- Ga4Gd (Imma): r2SCAN magnetic moment per atom 0.00 μ_B/atom
- Ca2H6NiRh (Fm-3m): r2SCAN magnetic moment per atom 0.00 μ_B/atom
- Zn4TeBr6 (F-43m): r2SCAN magnetic moment per atom 0.00 μ_B/atom
- MnSeO3 (manganese(II) selenite) (Ima2): r2SCAN+U magnetic moment per atom 0.00 μ_B/atom
- AuLaO4Sr (I4mm): HSE06 magnetic moment per atom 0.04 μ_B/atom
- BeRe3Si2Ti3 (P-62m): PBE magnetic moment per atom 0.00 μ_B/atom
- Au2KZn3 (P6/mmm): r2SCAN magnetic moment per atom 0.00 μ_B/atom
- Cu2Si2Th (I4/mmm): PBEsol magnetic moment per atom 0.00 μ_B/atom
- RbP3O8 (P-3): r2SCAN magnetic moment per atom 0.00 μ_B/atom
- GeNiSbTi (P4/nmm): r2SCAN+rVV10 (remark: the magnetic order is undecided) magnetic moment per atom 0.00 μ_B/atom
- ScZrPS (R3m): r2SCAN magnetic moment per atom 0.00 μ_B/atom
- Ac2CoO6Y (R-3): r2SCAN+U magnetic moment per atom 0.00 μ_B/atom
- KNaAs2Te2O12 (P2): r2SCAN+rVV10 magnetic moment per atom 0.00 μ_B/atom
- BaU2O7 (barium diuranate) (I4/mmm): r2SCAN+rVV10 magnetic moment per atom 0.00 μ_B/atom
- BiLuO2Se (P21/m): HSE06+D3 magnetic moment per atom 0.00 μ_B/atom
- SrI2 (strontium diiodide) (R-3m): r2SCAN+rVV10 magnetic moment per atom 0.00 μ_B/atom
- Mn2IrPt2Cu3 (P4/mmm): r2SCAN magnetic moment per atom 0.00 μ_B/atom
- CuS2Y (P212121): HSE06 magnetic moment per atom 0.00 μ_B/atom
- O6TeTm2 (P-31m): r2SCAN+rVV10 (remark: 4f moments left out) magnetic moment per atom 0.00 μ_B/atom
- MnRu2V (Fm-3m): r2SCAN magnetic moment per atom 1.01 μ_B/atom
- HgLi2MgSb2 (I-42d): optB86b-vdW magnetic moment per atom 0.00 μ_B/atom
- MgCN2 (magnesium carbodiimide) (I-42d): r2SCAN magnetic moment per atom 0.00 μ_B/atom
- Sb2O3 (P-3c1): r2SCAN+rVV10 magnetic moment per atom 0.00 μ_B/atom
- Li4RbSb4 (Immm): r2SCAN+rVV10 magnetic moment per atom 0.00 μ_B/atom
- HfIrSi (Pnma): r2SCAN magnetic moment per atom 0.00 μ_B/atom
- Mn2Te4Zn (Fd-3m): r2SCAN magnetic moment per atom 1.14 μ_B/atom
- CuLaSe2 (P21/c): r2SCAN+rVV10 magnetic moment per atom 0.00 μ_B/atom
- K3O10Sc3Ti2 (Cmcm): r2SCAN+rVV10 magnetic moment per atom 0.00 μ_B/atom
- Ag3O3Tl (P21/c): r2SCAN magnetic moment per atom 0.00 μ_B/atom
- ClO3TiY (C2/m): PBEsol magnetic moment per atom 0.00 μ_B/atom
- Mo3O6V (Pc): r2SCAN+U magnetic moment per atom 0.10 μ_B/atom
- EuO6Ta2 (C2/m): PBE magnetic moment per atom 0.78 μ_B/atom